{"formula": "Fe2CrTi3(PO4)6", "sg": "P1, #1", "xc": "r2SCAN+U", "Fe 3d electron count per atom (filled states)": 6.1, "DOS-weighted average of E − E_VBM over occupied Fe 3d states [eV]": -4.80, "Cr 3d electron count per atom (filled states)": 4.0, "DOS-weighted average of E − E_VBM over occupied Cr 3d states [eV]": -4.11, "Ti 3d electron count per atom (filled states)": 1.9, "DOS-weighted average of E − E_VBM over occupied Ti 3d states [eV]": -5.76}
{"formula": "Na2Pb3CeSe6", "sg": "C2/m, #12", "xc": "r2SCAN+rVV10", "Pb 6s electron count per atom (filled states)": 1.9, "DOS-weighted average of E − E_VBM over occupied Pb 6s states [eV]": -6.99, "Pb 6p electron count per atom (filled states)": 1.6, "Ce 5d electron count per atom (filled states)": 2.1, "Ce 4f electron count per atom (filled states)": 1.1, "DOS-weighted average of E − E_VBM over occupied Ce 4f states [eV]": -0.91}
{"formula": "Cs2AsH", "sg": "Cmcm", "xc": "r2SCAN+rVV10", "H 1s electron count per atom (filled states)": 1.1, "DOS-weighted average of E − E_VBM over occupied H 1s states [eV]": -6.15}
{"formula": "La6Zn5Sb", "sg": "Cmmm", "xc": "DFT (r2SCAN)", "La 5d electron count per atom (filled states)": 2.6, "occupied La 5d band center relative to the Fermi level [eV]": -1.59, "La 4f electron count per atom (filled states)": 0.2, "occupied La 4f band center relative to the Fermi level [eV]": -1.04, "Zn 3d electron count per atom (filled states)": 9.9, "occupied Zn 3d band center relative to the Fermi level [eV]": -7.11}
{"formula": "SrRu2Sn3", "sg": "Cmcm", "xc": "DFT (r2SCAN)", "Ru 4d electron count per atom (filled states)": 7.7, "occupied Ru 4d band center relative to the Fermi level [eV]": -2.12, "Sn 5s electron count per atom (filled states)": 1.4, "occupied Sn 5s band center relative to the Fermi level [eV]": -8.03, "Sn 5p electron count per atom (filled states)": 2.7, "occupied Sn 5p band center relative to the Fermi level [eV]": -3.34}
{"formula": "YScPtAu", "sg": "F-43m, #216", "xc": "DFT (r2SCAN)", "Y 4d electron count per atom (filled states)": 2.2, "occupied Y 4d band center relative to the Fermi level [eV]": -3.01, "Sc 3d electron count per atom (filled states)": 1.7, "occupied Sc 3d band center relative to the Fermi level [eV]": -2.48, "Pt 5d electron count per atom (filled states)": 9.0, "occupied Pt 5d band center relative to the Fermi level [eV]": -3.43}
{"formula": "TiPd2Pt3", "sg": "Cmmm, #65", "xc": "DFT (r2SCAN)", "Ti 3d electron count per atom (filled states)": 2.7, "occupied Ti 3d band center relative to the Fermi level [eV]": -2.99, "Pd 4d electron count per atom (filled states)": 9.2, "occupied Pd 4d band center relative to the Fermi level [eV]": -3.13, "Pt 5d electron count per atom (filled states)": 9.0, "occupied Pt 5d band center relative to the Fermi level [eV]": -3.52}
{"formula": "Sr2Pt8As", "sg": "Amm2", "xc": "DFT (r2SCAN)", "Pt 5d electron count per atom (filled states)": 9.0, "occupied Pt 5d band center relative to the Fermi level [eV]": -3.12, "As 4s electron count per atom (filled states)": 1.6, "occupied As 4s band center relative to the Fermi level [eV]": -12.53, "As 4p electron count per atom (filled states)": 3.6, "occupied As 4p band center relative to the Fermi level [eV]": -5.07}
{"formula": "NiCu2Ga8", "sg": "C2/m", "xc": "DFT (r2SCAN)", "Ga 4p electron count per atom (filled states)": 2.1, "occupied Ga 4p band center relative to the Fermi level [eV]": -4.29}
{"formula": "La6NiIr2", "sg": "P2_1/c, #14", "xc": "DFT (r2SCAN)", "La 5d electron count per atom (filled states)": 2.2, "occupied La 5d band center relative to the Fermi level [eV]": -1.84, "La 4f electron count per atom (filled states)": 0.2, "occupied La 4f band center relative to the Fermi level [eV]": -1.93, "Ni 3d electron count per atom (filled states)": 8.8, "occupied Ni 3d band center relative to the Fermi level [eV]": -2.29}
{"formula": "SrPd8P2", "sg": "C2/m, #12", "xc": "DFT (r2SCAN)", "Pd 4d electron count per atom (filled states)": 9.3, "occupied Pd 4d band center relative to the Fermi level [eV]": -2.98, "P 3p electron count per atom (filled states)": 3.5, "occupied P 3p band center relative to the Fermi level [eV]": -5.05}
{"formula": "CuMg30CrO32", "sg": "P4/mmm, #123", "xc": "r2SCAN+U", "Cu 3d electron count per atom (filled states)": 9.9, "DOS-weighted average of E − E_VBM over occupied Cu 3d states [eV]": -0.87, "Cr 3d electron count per atom (filled states)": 4.2, "DOS-weighted average of E − E_VBM over occupied Cr 3d states [eV]": -4.46, "O 2p electron count per atom (filled states)": 5.5, "DOS-weighted average of E − E_VBM over occupied O 2p states [eV]": -5.31}
{"formula": "C4H4Li2O6 (lithium tartrate)", "sg": "C2, #5", "xc": "r2SCAN+rVV10", "H 1s electron count per atom (filled states)": 0.5, "DOS-weighted average of E − E_VBM over occupied H 1s states [eV]": -5.83, "C 2p electron count per atom (filled states)": 2.2, "DOS-weighted average of E − E_VBM over occupied C 2p states [eV]": -5.72, "O 2p electron count per atom (filled states)": 4.8, "DOS-weighted average of E − E_VBM over occupied O 2p states [eV]": -3.34}
{"formula": "Pd9InBi2", "sg": "P4/mmm, #123", "xc": "DFT (r2SCAN)", "Bi 6s electron count per atom (filled states)": 1.7, "occupied Bi 6s band center relative to the Fermi level [eV]": -11.48, "Bi 6p electron count per atom (filled states)": 2.9, "occupied Bi 6p band center relative to the Fermi level [eV]": -4.80}
{"formula": "BaMg3Au", "sg": "Pm-3m, #221", "xc": "DFT (r2SCAN)", "Ba 5p electron count per atom (filled states)": 6.0, "occupied Ba 5p band center relative to the Fermi level [eV]": -14.34, "Au 5d electron count per atom (filled states)": 9.8, "occupied Au 5d band center relative to the Fermi level [eV]": -5.29}
{"formula": "pyrochlore Lu2Ir2O7", "xc": "DFT (r2SCAN)", "Lu 5d electron count per atom (filled states)": 1.1, "occupied Lu 5d band center relative to the Fermi level [eV]": -4.84, "Lu 4f electron count per atom (filled states)": 14, "occupied Lu 4f band center relative to the Fermi level [eV]": -3.66, "Ir 5d electron count per atom (filled states)": 6.7, "occupied Ir 5d band center relative to the Fermi level [eV]": -3.24}
{"formula": "Tb2Ge2O7 (terbium pyrogermanate)", "sg": "P4_12_12, #92", "xc": "DFT (r2SCAN)", "O 2p electron count per atom (filled states)": 5.0, "DOS-weighted average of E − E_VBM over occupied O 2p states [eV]": -1.74}
{"formula": "CsVSeS2", "sg": "P-1, #2", "xc": "r2SCAN+rVV10", "Cs 5p electron count per atom (filled states)": 6.0, "DOS-weighted average of E − E_VBM over occupied Cs 5p states [eV]": -8.58, "V 3d electron count per atom (filled states)": 3.7, "DOS-weighted average of E − E_VBM over occupied V 3d states [eV]": -2.77, "Se 4p electron count per atom (filled states)": 4.5, "DOS-weighted average of E − E_VBM over occupied Se 4p states [eV]": -2.75}
{"formula": "PaRu3Ga2", "sg": "P-3m1, #164", "xc": "DFT (r2SCAN)", "Pa 6d electron count per atom (filled states)": 3.2, "occupied Pa 6d band center relative to the Fermi level [eV]": -3.71, "Pa 5f electron count per atom (filled states)": 1.7, "occupied Pa 5f band center relative to the Fermi level [eV]": -2.14, "Ru 4d electron count per atom (filled states)": 7.3, "occupied Ru 4d band center relative to the Fermi level [eV]": -2.49}
{"formula": "Sr2ZnInN", "sg": "P2_1/m, #11", "xc": "r2SCAN+rVV10", "N 2p electron count per atom (filled states)": 4.8, "occupied N 2p band center relative to the Fermi level [eV]": -2.19}
{"formula": "NaLiB2N2H10", "sg": "P-1, #2", "xc": "DFT (r2SCAN)", "B 2p electron count per atom (filled states)": 2.4, "DOS-weighted average of E − E_VBM over occupied B 2p states [eV]": -2.65, "N 2p electron count per atom (filled states)": 4.3, "DOS-weighted average of E − E_VBM over occupied N 2p states [eV]": -3.79, "H 1s electron count per atom (filled states)": 0.8, "DOS-weighted average of E − E_VBM over occupied H 1s states [eV]": -3.79}
{"formula": "Mg4GaSn", "sg": "C2/m, #12", "xc": "DFT (r2SCAN)", "Ga 4s electron count per atom (filled states)": 1.7, "occupied Ga 4s band center relative to the Fermi level [eV]": -5.94, "Ga 4p electron count per atom (filled states)": 3.1, "occupied Ga 4p band center relative to the Fermi level [eV]": -2.91, "Sn 5s electron count per atom (filled states)": 1.7, "occupied Sn 5s band center relative to the Fermi level [eV]": -7.52}
{"formula": "BaPtZnGe2", "sg": "I-4m2, #119", "xc": "DFT (r2SCAN)", "Ge 4s electron count per atom (filled states)": 1.7, "occupied Ge 4s band center relative to the Fermi level [eV]": -8.48, "Ge 4p electron count per atom (filled states)": 3.4, "occupied Ge 4p band center relative to the Fermi level [eV]": -2.88}
{"formula": "Y2Pt6Si", "sg": "C2/m, #12", "xc": "DFT (r2SCAN)", "Y 4d electron count per atom (filled states)": 2.0, "occupied Y 4d band center relative to the Fermi level [eV]": -3.41, "Pt 5d electron count per atom (filled states)": 9.0, "occupied Pt 5d band center relative to the Fermi level [eV]": -3.59, "Si 3p electron count per atom (filled states)": 2.7, "occupied Si 3p band center relative to the Fermi level [eV]": -5.05}